{"formula": "FeCo4Pt6Ni", "sg": "Pmm2", "xc": "DFT (PBEsol)", "unit-cell volume (Z = 1) [Å³]": 156.2}
{"formula": "W3Ir", "sg": "Pm-3n", "xc": "r2SCAN-L", "unit-cell volume (8 atoms) [Å³]": 126.1}
{"formula": "PbAl2HfO6", "sg": "P-3m1", "xc": "SevenNet-l3i5 (machine-learned potential)", "unit-cell volume [Å³]": 124.6, "number of formula units Z": 1}
{"formula": "AgInSe2O8", "sg": "C2/m", "xc": "hybrid DFT (HSE06)", "unit-cell volume (24 atoms) [Å³]": 374.6}
{"formula": "Sn2SSe2Te", "sg": "P3m1", "xc": "r2SCAN+rVV10", "unit-cell volume (6 atoms) [Å³]": 161.8}
{"formula": "RbPtTe", "sg": "P63/mmc", "xc": "DFT (r2SCAN)", "unit-cell volume (Z = 2) [Å³]": 191.6}
{"formula": "GaAlN2", "sg": "P3m1", "xc": "PBEsol+D3", "unit-cell volume [Å³]": 43.57, "number of atoms in the cell": 4}
{"formula": "ZnCdHg3STe4", "sg": "Cm", "xc": "DFT (r2SCAN)", "unit-cell volume [Å³]": 1280, "number of atoms in the cell": 40, "volume per atom [Å³]": 31.99}
{"formula": "GeSb2S4", "sg": "R-3m", "xc": "DFT (r2SCAN)", "unit-cell volume (hexagonal axes) [Å³]": 492.0, "number of atoms in the cell": 21, "volume per atom [Å³]": 23.43}
{"formula": "Ba2MnPuO6", "sg": "Fm-3m", "xc": "r2SCAN+U", "unit-cell volume [Å³]": 568.4, "number of formula units Z": 4}
{"formula": "SnPb2C3", "sg": "Imm2", "xc": "DFT (PBEsol)", "unit-cell volume [Å³]": 209.7, "number of atoms in the cell": 12, "volume per atom [Å³]": 17.47}
{"formula": "GaAlNAs", "sg": "R3m", "xc": "MS2", "unit-cell volume (hexagonal axes, 12 atoms) [Å³]": 198.6, "volume per atom [Å³]": 16.55}
{"formula": "CaZn2O3", "sg": "Immm", "xc": "optB88-vdW", "unit-cell volume [Å³]": 141.7, "number of formula units Z": 2, "volume per atom [Å³]": 11.81}
{"formula": "ZrTaMo3", "sg": "Fmm2", "xc": "MACE-MPA-0 (machine-learned potential)", "unit-cell volume (Z = 4) [Å³]": 347.0}
{"formula": "BaSr3CaO5", "sg": "Cm", "xc": "DFT (r2SCAN)", "unit-cell volume (20 atoms) [Å³]": 346.0, "volume per atom [Å³]": 17.30}
{"formula": "theta-Al2O3", "xc": "PET-OMAD-S (machine-learned potential)", "unit-cell volume [Å³]": 188.7, "number of atoms in the cell": 20}
{"formula": "Cs4P2Se9", "sg": "C2/c", "xc": "DFT (r2SCAN)", "unit-cell volume (Z = 4) [Å³]": 2191, "volume per atom [Å³]": 36.52}
{"formula": "V4FeS4", "sg": "I4/m", "xc": "DFT (PBEsol)", "unit-cell volume (18 atoms) [Å³]": 240.8}
{"formula": "Ca4Zr3O10", "sg": "I4/mmm", "xc": "DFT (PBEsol)", "unit-cell volume [Å³]": 474.1, "number of formula units Z": 2}
{"formula": "Sc2V6Ru16ZnGe3Sb4", "sg": "R-3m", "xc": "DFT (r2SCAN)", "unit-cell volume (hexagonal axes, 96 atoms) [Å³]": 1385, "volume per atom [Å³]": 14.43}
{"formula": "rock-salt AlSb", "sg": "Fm-3m", "xc": "PET-OMAD-S (machine-learned potential)", "unit-cell volume [Å³]": 184.2, "number of formula units Z": 4}
{"formula": "KNaTiO3", "sg": "C2/c", "xc": "DFT (PBEsol)", "unit-cell volume [Å³]": 341.4, "number of formula units Z": 4}
{"formula": "SbSeI", "sg": "Pnma", "xc": "PET-MAD-S 1.6+D3(BJ) (machine-learned potential)", "unit-cell volume (12 atoms) [Å³]": 383.2}
{"formula": "Ra2TeH2", "sg": "I4/mmm", "xc": "vdW-DF2", "unit-cell volume [Å³]": 316.2, "number of atoms in the cell": 10}
{"formula": "KBiHf2O6", "sg": "R3", "xc": "DFT (r2SCAN)", "unit-cell volume (hexagonal axes) [Å³]": 417.3, "number of formula units Z": 3}
{"formula": "WVN2", "sg": "Pmma", "xc": "DFT (PBE)", "unit-cell volume [Å³]": 76.18, "number of formula units Z": 2, "volume per atom [Å³]": 9.522}
{"formula": "LiAlO2", "sg": "Cmmm", "xc": "DFT (PBE)", "unit-cell volume [Å³]": 171.4, "number of atoms in the cell": 16, "volume per atom [Å³]": 10.71}
{"formula": "NbRuIrCo", "sg": "Pmmm", "xc": "HSEsol", "unit-cell volume [Å³]": 53.08, "number of atoms in the cell": 4, "volume per atom [Å³]": 13.27}
{"formula": "Cr5Ga", "sg": "P-3m1", "xc": "DFT (r2SCAN)", "unit-cell volume [Å³]": 79.50, "number of atoms in the cell": 6, "volume per atom [Å³]": 13.25}
{"formula": "Ba2YO4", "sg": "I4/mmm", "xc": "DFT (r2SCAN)", "unit-cell volume [Å³]": 258.1, "number of atoms in the cell": 14}
{"formula": "ScZrW2MoC5", "sg": "Pmn21", "xc": "DFT (r2SCAN)", "unit-cell volume (Z = 2) [Å³]": 221.2}
{"formula": "La3As2Te", "sg": "P-3m1", "xc": "DFT (r2SCAN)", "unit-cell volume (Z = 1) [Å³]": 187.3}